Computed values

wurtzite gallium mononitride (space group P63mc, #186), carbon-germanium pair (C_N–Ge_Ga) by hybrid DFT (HSE06) -> net magnetic moment of the defect with charge +1 1 μB, net magnetic moment of the defect with charge 0 0 μB
Pb2SnSTeSe (space group Imm2) by DFT (PBEsol) (remark: doubtful: it relaxed to a cell whose proportions differ from the given one's by over 8%) -> min. optical phonon freq. at Γ (imag. as negative) -45.92 cm-1
chalcopyrite copper gallium ditelluride (space group I-42d, #122), tellurium interstitial by DD-RSH-CAM -> transition level ε(1+/0) measured from the VBM 0.19 eV, transition level ε(1+/0) measured down from the CBM 1.55 eV, transition level ε(0/1-) measured from the VBM 1.40 eV, transition level ε(0/1-) measured down from the CBM 0.34 eV, transition level ε(1-/2-) measured from the VBM 1.57 eV, transition level ε(1-/2-) measured down from the CBM 0.17 eV
Cs2KAgF6 (space group Fm-3m, #225) by DFT (r2SCAN) (remark: doubtful: a missing or small moment may come from starting with too little spin, or none) -> min. optical phonon freq. at Γ (imag. as negative) -121.2 cm-1
NaMnAsO4 (space group Pnma, #62) by r²SCAN+U -> number of 3d electrons per manganese atom in filled states 5.2, normalized first moment of the occupied Mn 3d projected density of states about the VBM -2.14 eV, number of 4s electrons per arsenic atom in filled states 0.5, normalized first moment of the occupied As 4s projected density of states about the VBM -9.34 eV, number of 4p electrons per arsenic atom in filled states 1.2, normalized first moment of the occupied As 4p projected density of states about the VBM -5.80 eV
monoclinic monocalcium gallate, substitutional lithium on the calcium site, at (0.46, 0.24, 0.15) on a 4e lattice site by r²SCAN with HSE06 band edges -> emission FWHM at room temperature for electron capture in charge state 0 0.82 eV
Sr2NiPt3Al4 (space group P-4m2, #115) by DFT (r2SCAN) -> closest Ni–Al contact distance 2.47 Å, closest Pt–Al contact distance 2.47 Å, closest Sr–Ni contact distance 3.28 Å
YbPdTl (space group P-62m, #189) by DFT (r2SCAN) -> bare Drude plasma energy 3.25 eV, ħω of the lowest plasmon 11.14 eV, Q_LSP (−ε′/ε″) at 633 nm 0.75, opaque-surface solar absorptance α_sol 36 %, luminous transmittance T_lum for a 10 nm thin film 34 %, width of the energy range where the principal components of Re ε differ in sign 0.00 eV